Calculated properties

r2SCAN+rVV10 predicts that La5BiTe4 in #139 has an electrons per atom (filled shells, La 5d) of 2.2, an electrons per atom (filled shells, La 4f) of 0.2, a band centre from the Fermi level (filled shells, La 4f) of -1.91 eV, an electrons per atom (filled shells, Bi 6s) of 1.5, a band centre from the Fermi level (filled shells, Bi 6s) of -10.94 eV and an electrons per atom (filled shells, Bi 6p) of 3.7.
r2SCAN meta-GGA gives Sr3Ce2HfN6 in #12 an electrons per atom (filled shells, N 2p) of 4.3 and a band centre from the valence band top (filled shells, N 2p) of -1.40 eV.
r2SCAN meta-GGA predicts that MnNi12In3 in #123 has an electrons per atom (filled shells, Mn 3d) of 5.7, a band centre from the Fermi level (filled shells, Mn 3d) of -2.55 eV, an electrons per atom (filled shells, Ni 3d) of 8.9, a band centre from the Fermi level (filled shells, Ni 3d) of -1.84 eV, an electrons per atom (filled shells, In 5s) of 1.3 and a band centre from the Fermi level (filled shells, In 5s) of -6.72 eV.
r2SCAN+rVV10 gives La2SnSb in #63 an electrons per atom (filled shells, La 5d) of 2.1, an electrons per atom (filled shells, La 4f) of 0.1, a band centre from the Fermi level (filled shells, La 4f) of -1.55 eV, an electrons per atom (filled shells, Sn 5s) of 1.4, a band centre from the Fermi level (filled shells, Sn 5s) of -7.16 eV and an electrons per atom (filled shells, Sn 5p) of 2.8.
r2SCAN+U+rVV10 gives CdI2-type vanadium diiodide in #164 an electrons per atom (filled shells, V 3d) of 3.7, a band centre from the valence band top (filled shells, V 3d) of -0.80 eV, an electrons per atom (filled shells, I 5p) of 5.4 and a band centre from the valence band top (filled shells, I 5p) of -2.52 eV.
r2SCAN meta-GGA gives barium thiocyanate in #15 an electrons per atom (filled shells, S 3p) of 4.4 and a band centre from the valence band top (filled shells, S 3p) of -1.78 eV.
r2SCAN meta-GGA predicts that Bi3In5S12 in #12 has an electrons per atom (filled shells, Bi 6s) of 1.9, a band centre from the valence band top (filled shells, Bi 6s) of -9.95 eV, an electrons per atom (filled shells, Bi 6p) of 2.2, an electrons per atom (filled shells, In 5s) of 0.9, a band centre from the valence band top (filled shells, In 5s) of -5.87 eV and an electrons per atom (filled shells, In 5p) of 1.5.
r2SCAN+rVV10 gives KSb2Cl7 in #2 an electrons per atom (filled shells, K 3p) of 6.0, a band centre from the valence band top (filled shells, K 3p) of -11.93 eV, an electrons per atom (filled shells, Sb 5s) of 1.9, a band centre from the valence band top (filled shells, Sb 5s) of -6.90 eV, an electrons per atom (filled shells, Sb 5p) of 2.0 and an electrons per atom (filled shells, Cl 3p) of 5.5.
r2SCAN meta-GGA gives NiZnSb2 in #164 an electrons per atom (filled shells, Sb 5p) of 3.6 and a band centre from the Fermi level (filled shells, Sb 5p) of -3.88 eV.
r2SCAN meta-GGA gives LuSc(BO3)2 in #148 an electrons per atom (filled shells, Lu 5d) of 1.1, a band centre from the valence band top (filled shells, Lu 5d) of -3.26 eV, an electrons per atom (filled shells, Lu 4f) of 14, a band centre from the valence band top (filled shells, Lu 4f) of -1.78 eV, an electrons per atom (filled shells, Sc 3d) of 1.1 and a band centre from the valence band top (filled shells, Sc 3d) of -3.08 eV.
r2SCAN meta-GGA predicts that Ca2CeTaN4 in #10 has an electrons per atom (filled shells, N 2p) of 4.3 and a band centre from the Fermi level (filled shells, N 2p) of -3.70 eV.
r2SCAN+rVV10 predicts that Ba2SnSbSe5 in Cmc21 has an electrons per atom (filled shells, Ba 5p) of 6.0, a band centre from the Fermi level (filled shells, Ba 5p) of -13.80 eV, an electrons per atom (filled shells, Sn 5s) of 1.5, a band centre from the Fermi level (filled shells, Sn 5s) of -7.83 eV, an electrons per atom (filled shells, Sn 5p) of 2.1 and an electrons per atom (filled shells, Sb 5s) of 1.9.
r2SCAN meta-GGA predicts that K2PbGeO4 in #31 has an electrons per atom (filled shells, K 3p) of 6.0, a band centre from the valence band top (filled shells, K 3p) of -12.18 eV, an electrons per atom (filled shells, Pb 6s) of 1.7, a band centre from the valence band top (filled shells, Pb 6s) of -5.85 eV, an electrons per atom (filled shells, Pb 6p) of 1.1 and a band centre from the valence band top (filled shells, Pb 6p) of -2.47 eV.
r2SCAN meta-GGA gives YNiAl6 in #123 an electrons per atom (filled shells, Y 4d) of 2.1, a band centre from the Fermi level (filled shells, Y 4d) of -2.44 eV, an electrons per atom (filled shells, Ni 3d) of 8.9, a band centre from the Fermi level (filled shells, Ni 3d) of -2.64 eV, an electrons per atom (filled shells, Al 3p) of 2.2 and a band centre from the Fermi level (filled shells, Al 3p) of -3.61 eV.
r2SCAN meta-GGA gives Zr2V4Co3C3 in #15 an electrons per atom (filled shells, Zr 4d) of 3.1, a band centre from the Fermi level (filled shells, Zr 4d) of -2.82 eV, an electrons per atom (filled shells, V 3d) of 3.9, a band centre from the Fermi level (filled shells, V 3d) of -2.61 eV, an electrons per atom (filled shells, Co 3d) of 7.7 and a band centre from the Fermi level (filled shells, Co 3d) of -2.43 eV.
r2SCAN meta-GGA predicts that Sr3PdAl3Si2 in #189 has an electrons per atom (filled shells, Pd 4d) of 9.4, a band centre from the Fermi level (filled shells, Pd 4d) of -3.11 eV, an electrons per atom (filled shells, Al 3p) of 2.4, a band centre from the Fermi level (filled shells, Al 3p) of -2.59 eV, an electrons per atom (filled shells, Si 3p) of 3.5 and a band centre from the Fermi level (filled shells, Si 3p) of -1.75 eV.
r2SCAN meta-GGA predicts that PdRhTe in #11 has an electrons per atom (filled shells, Te 5p) of 3.9 and a band centre from the Fermi level (filled shells, Te 5p) of -5.35 eV.
r2SCAN meta-GGA gives TiGaAl in #141 an electrons per atom (filled shells, Al 3p) of 2.1 and a band centre from the Fermi level (filled shells, Al 3p) of -4.23 eV.
r2SCAN meta-GGA predicts that AcP3N6 in #72 has an electrons per atom (filled shells, N 2p) of 4.2 and a band centre from the valence band top (filled shells, N 2p) of -3.44 eV.
r2SCAN meta-GGA gives Be2(BO3)Cl in #167 an electrons per atom (filled shells, B 2p) of 1.0, a band centre from the valence band top (filled shells, B 2p) of -5.32 eV, an electrons per atom (filled shells, O 2p) of 5.0, a band centre from the valence band top (filled shells, O 2p) of -4.06 eV, an electrons per atom (filled shells, Cl 3p) of 5.4 and a band centre from the valence band top (filled shells, Cl 3p) of -0.88 eV.
r2SCAN meta-GGA predicts that Sr2RhIrGa4 in #38 has an electrons per atom (filled shells, Rh 4d) of 8.5, a band centre from the Fermi level (filled shells, Rh 4d) of -2.43 eV, an electrons per atom (filled shells, Ir 5d) of 8.2, a band centre from the Fermi level (filled shells, Ir 5d) of -2.61 eV, an electrons per atom (filled shells, Ga 4s) of 1.2 and a band centre from the Fermi level (filled shells, Ga 4s) of -6.49 eV.
r2SCAN meta-GGA predicts that La2CoPdN in #123 has an electrons per atom (filled shells, La 5d) of 2.0, a band centre from the Fermi level (filled shells, La 5d) of -2.37 eV, an electrons per atom (filled shells, La 4f) of 0.2, a band centre from the Fermi level (filled shells, La 4f) of -2.14 eV, an electrons per atom (filled shells, Co 3d) of 7.6 and a band centre from the Fermi level (filled shells, Co 3d) of -2.13 eV.
r2SCAN meta-GGA predicts that Sc2Pt2Ga3Sn in Cm has an electrons per atom (filled shells, Ga 4p) of 2.4, a band centre from the Fermi level (filled shells, Ga 4p) of -3.77 eV, an electrons per atom (filled shells, Sn 5s) of 1.3, a band centre from the Fermi level (filled shells, Sn 5s) of -8.39 eV, an electrons per atom (filled shells, Sn 5p) of 2.8 and a band centre from the Fermi level (filled shells, Sn 5p) of -3.92 eV.
r2SCAN meta-GGA gives CaRu2Zn2C in #123 an electrons per atom (filled shells, Ru 4d) of 7.5, a band centre from the Fermi level (filled shells, Ru 4d) of -2.42 eV, an electrons per atom (filled shells, Zn 3d) of 10, a band centre from the Fermi level (filled shells, Zn 3d) of -7.20 eV, an electrons per atom (filled shells, C 2p) of 3.2 and a band centre from the Fermi level (filled shells, C 2p) of -4.43 eV.
r2SCAN meta-GGA predicts that Ag2TaSbO6 in #225 has an electrons per atom (filled shells, Ag 4d) of 10, a band centre from the valence band top (filled shells, Ag 4d) of -1.21 eV, an electrons per atom (filled shells, Ta 5d) of 2.4, a band centre from the valence band top (filled shells, Ta 5d) of -4.48 eV, an electrons per atom (filled shells, Sb 5s) of 0.6 and a band centre from the valence band top (filled shells, Sb 5s) of -8.85 eV.
r2SCAN+rVV10 gives C12H12Br2N2Zn in P-1 an electrons per atom (filled shells, C 2p) of 2.9, a band centre from the valence band top (filled shells, C 2p) of -4.57 eV, an electrons per atom (filled shells, Br 4p) of 5.7 and a band centre from the valence band top (filled shells, Br 4p) of -0.51 eV.
r2SCAN meta-GGA gives Hf2Ta4Al3C3 in #15 an electrons per atom (filled shells, C 2p) of 3.2 and a band centre from the Fermi level (filled shells, C 2p) of -4.70 eV.
r2SCAN meta-GGA predicts that RuAl4 in #8 has an electrons per atom (filled shells, Ru 4d) of 7.7, a band centre from the Fermi level (filled shells, Ru 4d) of -3.16 eV, an electrons per atom (filled shells, Al 3p) of 2.1 and a band centre from the Fermi level (filled shells, Al 3p) of -4.63 eV.
r2SCAN+rVV10 gives PtPb3Bi in #136 an electrons per atom (filled shells, Pt 5d) of 9.0, a band centre from the Fermi level (filled shells, Pt 5d) of -3.34 eV, an electrons per atom (filled shells, Pb 6s) of 1.8, a band centre from the Fermi level (filled shells, Pb 6s) of -8.16 eV, an electrons per atom (filled shells, Pb 6p) of 2.2 and a band centre from the Fermi level (filled shells, Pb 6p) of -3.02 eV.
r2SCAN+rVV10 predicts that LaYNBr3 in #12 has an electrons per atom (filled shells, N 2p) of 4.0, a band centre from the valence band top (filled shells, N 2p) of -1.01 eV, an electrons per atom (filled shells, Br 4p) of 5.3 and a band centre from the valence band top (filled shells, Br 4p) of -2.59 eV.
r2SCAN meta-GGA gives YHf2Ru3 in #123 an electrons per atom (filled shells, Y 4d) of 2.1, a band centre from the Fermi level (filled shells, Y 4d) of -2.04 eV, an electrons per atom (filled shells, Hf 5d) of 2.8, a band centre from the Fermi level (filled shells, Hf 5d) of -2.58 eV, an electrons per atom (filled shells, Ru 4d) of 7.4 and a band centre from the Fermi level (filled shells, Ru 4d) of -2.15 eV.
r2SCAN meta-GGA gives Mg2Au2Al in P4/mbm an electrons per atom (filled shells, Au 5d) of 9.7, a band centre from the Fermi level (filled shells, Au 5d) of -5.43 eV, an electrons per atom (filled shells, Al 3p) of 2.8 and a band centre from the Fermi level (filled shells, Al 3p) of -3.41 eV.